Simulation summary

trigonal Y6MnGe2S14 [P3]; r²SCAN shifted to the HSE06 gap; refractive index at 589 nm (across c) 2.66; refractive index at 589 nm (along c) 2.70